Computed values

Within DFT (r2SCAN), the 193Ir Mössbauer spectrum of Y2Rh3Ir [R-3m] is found to have an Ir isomer shift relative to Ir metal of 1.38 mm/s.